Calculated properties

CsAcPo2 in R-3m was studied in r2SCAN+rVV10, where its theoretical least direct gap with spin-orbit coupling equals 1.62 eV. Within r2SCAN+rVV10, trigonal rubidium lithium platinum bromide (RbLiPtBr$_6$) in P312, trigonal is found to have a theoretical least direct gap with spin-orbit coupling of 1.81 eV. Within r2SCAN+rVV10, monoclinic lithium barium thorium bromide (Li$_2$BaThBr$_8$) in P2/m, monoclinic is found to have a theoretical least direct gap with spin-orbit coupling of 3.84 eV. C8H16CuIN2 in C2221 was studied in r2SCAN+rVV10, where its theoretical least direct gap with spin-orbit coupling equals 3.01 eV. Within r2SCAN+rVV10, orthorhombic YAgTeSe in Cmm2, orthorhombic is found to have a theoretical least direct gap with spin-orbit coupling of 0.94 eV. Within DFT-r2SCAN, Th(AsO4)Cl in C2/m is found to have a theoretical least direct gap with spin-orbit coupling of 4.60 eV. monoclinic rubidium lead indium chloride (RbPb$_2$InCl$_8$) in P2/m, monoclinic was studied in r2SCAN+rVV10, where its theoretical least direct gap with spin-orbit coupling equals 2.87 eV. Within r2SCAN+rVV10, triclinic C$_{14}$H$_{15}$BrINO$_2$ in P$\bar{1}$, triclinic is found to have a theoretical least direct gap with spin-orbit coupling of 2.90 eV. Within DFT-r2SCAN, monoclinic potassium indium tin oxide (K$_2$In$_2$SnO$_6$) in C2/m, monoclinic is found to have a theoretical least direct gap with spin-orbit coupling of 2.99 eV. Within r2SCAN+rVV10, rhombohedral Rb$_3$TaTeSe$_3$ in R3m, rhombohedral is found to have a theoretical least direct gap with spin-orbit coupling of 2.20 eV. Within DFT-r2SCAN, K3Ca2HgF9 in P-3m1 is found to have a theoretical least direct gap with spin-orbit coupling of 4.18 eV. orthorhombic barium antimonide (BaSb) in Pbca, orthorhombic was studied in r2SCAN+rVV10, where its theoretical least direct gap with spin-orbit coupling equals 0.76 eV. CeAg2TeO6 in R-3 was studied in DFT-r2SCAN, where its theoretical least direct gap with spin-orbit coupling equals 1.21 eV. Within r2SCAN+rVV10, triclinic C$_{12}$H$_{11}$Cl$_2$HgNO$_3$ in P$\bar{1}$, triclinic is found to have a theoretical least direct gap with spin-orbit coupling of 2.71 eV. Within r2SCAN+rVV10, LiTl5Br6 in C2/m is found to have a theoretical least direct gap with spin-orbit coupling of 2.42 eV.